DFT results

- Fe₃Al₂Si₄ [Cmcm]: PET-OMATPES (a learned potential that was trained on r2SCAN), at its own relaxed structure and not DFT's volume of the conventional unit cell 438.1 Å³, number of atoms in the cell 36
- GaAl₂As₃ [I4̄m2]: PET-MAD-S 1.6 (machine-learned potential) volume of the conventional unit cell (12 atoms) 274.7 Å³
- HfTiMoPd [F-43m]: DFT (r2SCAN) volume of the conventional unit cell (Z = 4) 266.2 Å³
- Zn₂Cd₂OTe₃ [C2]: hybrid DFT (HSE06) volume of the conventional unit cell 418.9 Å³, number of atoms in the cell 16
- SrMg₂Sb₂ [P3̄m1]: PET-OMat-S+D3(BJ) (machine-learned potential) volume of the conventional unit cell (Z = 1) 146.9 Å³
- Fe₁₃Co₃ [P4/mmm]: DFT-PBEsol volume of the conventional unit cell (16 atoms) 175.5 Å³
- ordered Mg₀.₅Zn₀.₅O [P4/mmm]: DFT-PBE volume of the conventional unit cell 39.61 Å³, number of atoms in the cell 4, volume per atom 9.903 Å³
- Zr2InAl [P4/mmm]: DFT-PBEsol volume of the conventional unit cell 80.03 Å³, number of formula units Z 1
- kotoite (Mg₃(BO₃)₂): hybrid DFT (HSE06) volume of the conventional unit cell (22 atoms) 204.2 Å³, volume per atom 9.280 Å³
- Hf3B2 [P4/mbm]: OFR2 volume of the conventional unit cell (Z = 2) 143.3 Å³, volume per atom 14.33 Å³
- MoPd₂ [Immm]: TM volume of the conventional unit cell 88.21 Å³, number of atoms in the cell 6
- LaCu3Al2 [P6/mmm]: rev-vdW-DF2 volume of the conventional unit cell (Z = 1) 103.7 Å³
- Ti₆Co₅Pd [Immm]: DFT-PBEsol volume of the conventional unit cell 315.9 Å³, number of atoms in the cell 24, volume per atom 13.16 Å³
- HgAl2S4 [Fd-3m]: r2SCAN+rVV10 volume of the conventional unit cell 1086 Å³, number of atoms in the cell 56
- Hf3Ta2AlC2 [Cm]: MACE-MPA-0 (machine-learned potential) volume of the conventional unit cell 259.2 Å³, number of atoms in the cell 16
- AgCuGa2Se2Te2 [C2]: DFT (r2SCAN) volume of the conventional unit cell 417.1 Å³, number of formula units Z 2
- PdAu₂ [Cmcm]: PET-OMat-S (machine-learned potential) volume of the conventional unit cell (Z = 4) 203.7 Å³, volume per atom 16.98 Å³
- Zr3GeSi2N8 [Pm]: PET-MAD-S 1.6 (machine-learned potential) volume of the conventional unit cell (Z = 1) 192.8 Å³
- CaMg₃P₂N₆ [P1]: DFT-PBEsol volume of the conventional unit cell 138.1 Å³, number of formula units Z 1
- LiAlS₂ [P4₃2₁2]: DFT (r2SCAN) volume of the conventional unit cell 327.7 Å³, number of formula units Z 4
- Ba₂BiInS₅ [Cmc2₁]: PBE0 volume of the conventional unit cell 994.3 Å³, number of formula units Z 4
- B₅AlN₆ [R3]: DFT-PBEsol volume of the conventional unit cell (hexagonal axes, Z = 3) 236.9 Å³
- CaLa₂SnO₆ [R3̄]: SG4 volume of the conventional unit cell (hexagonal axes, Z = 3) 432.2 Å³, volume per atom 14.41 Å³
- InGaAl2Se6 [R3]: DFT-PBEsol volume of the conventional unit cell (hexagonal axes) 652.5 Å³, number of atoms in the cell 30, volume per atom 21.75 Å³